First-principles data

CaPd6Zn5 [Cmmm]
functional: r²SCAN
ε_2 at 3 eV excluding the intraband (Drude) term: 9.8
ε_2 at 5 eV excluding the intraband (Drude) term: 5.2

PdSb₂(100) deposited on V₃Ge(100)
functional: r2SCAN+rVV10
ideal work of separation: 2.81 J/m²
minimum distance across the interface d_min: 2.56 Å
work function difference (PdSb₂ minus V₃Ge): 0.89 eV

Sm₂O₃(010) [C2/m, monoclinic]
functional: G0W0 from r2SCAN, with the vacuum from r2SCAN
remark: 4f levels left out
surface G0W0 ionization potential: 5.89 eV
surface electron affinity from one-shot GW: 0.01 eV

Sr₂FeO₄ [I4/mmm, tetragonal]
functional: r²SCAN
cell volume per atom: 13.0 A^3/atom

RbAgBaI₄ [P2₁/m, monoclinic]
functional: r2SCAN+rVV10
ΔE_hull: 28 meV/atom
cohesive energy per atom: 3.17 eV/atom
mass density: 4.77 g/cc
SOC-corrected formation energy: -1.431 eV/atom

Ti₅TaO₁₂(110) [C2/m, monoclinic], top layer O, then O and 2 Ti
functional: r²SCAN
surface energy: 1.29 J/m²

FeNi₄Pt [Amm2, orthorhombic]
functional: EAM (force field)
isotropic shear modulus μ (Hill approximation): 66.97 GPa
Young's modulus (Voigt–Reuss–Hill average): 179.5 GPa
highest zone-center phonon frequency of the computed cell: 300.8 cm^-1
Voigt-Reuss-Hill Poisson ratio ν_VRH: 0.340
longitudinal sound speed in the polycrystalline material: 4.818 km s⁻¹
speed of sound (shear waves, polycrystal): 2.373 km s⁻¹

Sc₂Fe₃Si [P6₃/mmc, hexagonal], double counting: fixed, bands: r2scan, kelvin: 600
functional: r2SCAN+DMFT at 600 K with a fixed double counting
spectral weight on magnetic ions normalised to the total at the poorer edge of the DMFT energy gap, assigned 0 if there is no gap or a broad band sets it: 0.00 %

TiGeTe [P4/nmm, tetragonal]
functional: r2SCAN+rVV10
cell volume per atom: 20.8 A^3/atom

Rb₂LiCoO₄ [Fddd, orthorhombic]
functional: r2SCAN+U
E_f: -1.37 eV/atom

amorphous Hf65Mg27Sr8 oxynitride with 6% N
functional: r2SCAN+rVV10
remark: a learned potential made the glass
optical relative permittivity ε_opt: 4.03
static dielectric constant κ: 17.4

KRb₃Sr₄Bi₄ [I4mm, tetragonal]
functional: PBEsol+D3(BJ)
conduction-band effective mass: 0.14 m0

SrHfGeO₅ [C2/c, monoclinic], I on the O site
functional: the study of a defect in HSE06 (with r2SCAN's lattice and size correction)
HSE06 donor charge transition level below the conduction band minimum: 1.32 eV
defect acceptor charge transition level (CTL) relative to E_V from the HSE06 hybrid functional: 4.19 eV
deepest defect level from the nearest band edge (HSE06): 1.32 eV

LaCoRuB₂ [I-4m2, tetragonal], Ru-99 Moessbauer spectrometry
functional: r²SCAN
isomeric shift of ruthenium referred to Ru metal: 0.07 mm/s
quadrupole coupling eQV_zz at the Ru site: 1.12 mm/s
Ru-site V_zz: 14.5 ×10²¹ V/m²
η_Q(Ru): 0.00

HfZrS₂Te₂ [P2/m, monoclinic], freestanding sheet, 1 layer
functional: r2SCAN+rVV10
energy of cleavage: 0.30 J/m²

Pm-3m LaSn3(110) on Imma Zn2SnO4(010) [spinel (110)]
functional: r2SCAN+rVV10
remark: this method failed a lab check: work of separation
ideal work of separation: 2.63 J/m²